DFT results

CoAu (P4/mmm); PBEsol (remark: another spin order may be lower); net moment per formula unit 1.75 μB
Mn7SiO12 (I41/acd); r2SCAN+U; net moment per formula unit 29.0 μB
K2TlWBr8 (P-1); r2SCAN+U+rVV10; net moment per formula unit 1.00 μB
MgTe (Pm-3n); r2SCAN+rVV10; net moment per formula unit 0.00 μB
TaNF (P-6m2); r2SCAN; net moment per formula unit 0.00 μB
monoclinic BiMn5Ni2O12 (Cm); r2SCAN (remark: another spin order may be lower); net moment per formula unit 22.0 μB
Sc4CSe (C2/c); r2SCAN; net moment per formula unit 0.27 μB
monoclinic AgIn15Mo8O48 (Cm); r2SCANh; net moment per formula unit 0.00 μB
tetragonal Ba2IrH5 (I4mm); r2SCAN; net moment per formula unit 0.00 μB
tetragonal EuYON (P4/nmm); r2SCAN; net moment per formula unit 0.00 μB
tetragonal Cs2Hg2MnS4 (I-4); PBE; net moment per formula unit 0.00 μB
monoclinic Rb3Mn8O17 (Cm); r2SCAN (remark: another spin order may be lower); net moment per formula unit 25.00 μB